Calculated properties

Q: What does DFT-r2SCAN give for manganese aluminum (#51)?
A: The unit cell volume is 56.24 Å³, the number of formula units Z is 2 and the volume per atom is 14.06 Å³.

Q: What does r²SCANh give for In2AuAgO4 (#10)?
A: The unit cell volume is 117.1 Å³, the number of formula units Z is 1 and the volume per atom is 14.64 Å³.

Task: estimate the rigid-ion Morse (force field) result for ZrSrBaGeO6 (#216).
Answer: unit cell volume 518.1 Å³ and number of formula units Z 4

Q: What does r²SCAN+D3(BJ) give for C6H4ClBi3 (P-1)?
A: The unit cell volume (Z = 2) is 478.2 Å³.

Q: What does DFT-PBEsol give for GaNiZr4 (#124)?
A: The unit cell volume (12 atoms) is 225.2 Å³.

Task: estimate the DFT-PBEsol result for Ni3In3Co4 (#156).
Answer: unit cell volume (Z = 1) 142.2 Å³ and volume per atom 14.22 Å³

Q: What does DFT-r2SCAN give for TlLi6Ge (#123)?
A: The unit cell volume (8 atoms) is 132.3 Å³.

Q: What does PET-OMAD-S (machine-learned potential) give for ordered ZnS0.2Se0.6Te0.2 (#44)?
A: The unit cell volume (20 atoms) is 455.5 Å³.

Q: What does DFT-r2SCAN give for fluorite-type Ga2Au?
A: The unit cell volume (12 atoms) is 227.8 Å³.

Q: What does DFT-PBE give for AlGa2YN4 (#111)?
A: The unit cell volume (8 atoms) is 104.0 Å³ and the volume per atom is 13.00 Å³.

Task: estimate the r²SCAN+rVV10 result for CdBa (#63).
Answer: unit cell volume (8 atoms) 312.2 Å³ and volume per atom 39.03 Å³

Task: estimate the r²SCAN+rVV10 result for MgBa4TeO8 (#65).
Answer: unit cell volume 440.4 Å³ and number of formula units Z 2